Task: estimate the r2SCAN+rVV10 result for strontium hydroxide (Sr(OH)2) (#36).
Answer: volume 11.3 Å3/atom

Task: estimate the r2SCAN+rVV10 result for ordered Na0.5Li1.5S (#26).
Answer: volume 15.8 Å3/atom